Computed values

compound	space group	functional	density-of-states mass of conduction electrons [m_0]	conduction band effective density of states Nc at 300 K [cm^-3]	energy offset of the second conduction band from the first [eV]	effective mass (holes) [m_0]	mdh* [m_0]	effective valence band density of states (300 K) [cm^-3]
monoclinic KMgScS3	P2_1/m	r2SCAN+rVV10	1.6	5e+19	0.33	1.5	1.7	5.5e+19